DFT results

Formula & Space group & System & Method & Result & measured \\
\hline
Tl$_3$GeTe$_3$ & R$\bar{3}$ & - & r²SCAN & density 7.19 g cm⁻³; signed distance to the hull of all other phases (positive above) -24 meV per atom; cohesive energy per atom 2.73 eV/atom & Tl3GeTe3 (triclinic, P-1): density 7.68 g/cm³ (calculated from X-ray cell) \\
SrIn2Pb2 & I4/mmm & wavelength: 300, thickness: 10 & PBEsol, for the best-conducting or the mean polarisation & lowest plasmon energy ħω_p (highest-conductivity or averaged polarization) 10.47 eV & - \\
Fe2P-type barium chloride & - & - & HSE & calculated smallest direct gap 5.85 eV & - \\
ScFeP & Pnma & - & r²SCAN & density 5.05 g cm⁻³; cohesive energy per atom 5.09 eV/atom; total DOS at the Fermi energy 0.193 per eV per atom & - \\